1. C11H7NO2 [#2]: r²SCAN+rVV10 shifted to the HSE06 gap n (λ = 589 nm, E at 18° to a) 1.70, n (λ = 589 nm, E at 31° to b) 1.92, principal index of refraction at λ = 589 nm with vibration direction 44° from c 2.14
2. Ge2MgO6Sn [#15]: r2SCAN meta-GGA density of states effective mass for electrons 1.8 m₀, effective DOS Nc (T = 300 K) 5.9e+19 cm^-3, spacing of the two lowest CBs 0.82 eV, hole mass 2.5 m₀, hole DOS effective mass 3.2 m₀, effective density of states in the valence band at room temperature 1.4e+20 cm^-3